## BaCoCm2O5 (Immm)
r²SCAN+U results
net moment: 0.00 μB per formula unit